At the derived from HSE06, and from the study of a defect (r2SCAN, against HSE06's band edges, with one trapped carrier's self-interaction removed) level, a Ga-for-Ge substitution (Ga_Ge) in BaGeN2 in Cmce shows an energy distance of the dopant acceptor level from the valence or conduction band edge, whichever is closer of 0.56 eV.